DFT results

Calculations on tetragonal Cu$_{3}$SnS$_{4}$ (space group I-42m) with DFT (LDA) yield a unit cell volume (16 atoms) of 290.7 Å³. With DFT-PBEsol, we obtain for monoclinic Pt$_{2}$CoNi$_{3}$Cu$_{6}$ (space group Cm) a unit cell volume of 282.6 Å³ and a number of formula units Z of 2. Calculations on orthorhombic Ra$_{2}$In$_{2}$O$_{5}$ (space group Ima2) with DFT (r2SCAN) yield a unit cell volume of 640.4 Å³ and a number of formula units Z of 4. Calculations on Pt3PbP (space group P4mm) with DFT-PBEsol yield a unit cell volume (Z = 1) of 89.45 Å³. Calculations on orthorhombic Tm$_{3}$AsSe$_{2}$ (space group Immm) with DFT (r2SCAN) yield a unit cell volume (Z = 2) of 274.0 Å³. Calculations on tetragonal Ta$_{5}$W$_{3}$ (space group P4/mmm) with DFT (r2SCAN) yield a unit cell volume (8 atoms) of 136.9 Å³. With DFT-PBEsol, we obtain for hexagonal Ir$_{3}$Ni (space group P-6m2) a unit cell volume (Z = 1) of 53.27 Å³ and a volume per atom of 13.32 Å³. Calculations on quadruple perovskite CaCu$_{3}$Mn$_{4}$O$_{12}$ with DFT (r2SCAN) yield a unit cell volume (Z = 2) of 370.0 Å³. With r2SCAN+rVV10, we obtain for Cs2Te (space group Pnma) a unit cell volume (12 atoms) of 582.5 Å³. Calculations on monoclinic BaSr$_{3}$ (space group P2/m) with DFT (r2SCAN) yield a unit cell volume of 236.7 Å³ and a number of formula units Z of 1. Calculations on monoclinic CuAgCdGeS$_{2}$Se$_{2}$ (space group C2) with DFT (r2SCAN) yield a unit cell volume of 366.8 Å³ and a number of formula units Z of 2. Calculations on hexagonal Na$_{6}$FeS$_{4}$ (space group P6$_{3}$mc) with DFT-PBEsol yield a unit cell volume of 463.9 Å³ and a number of atoms in the cell of 22.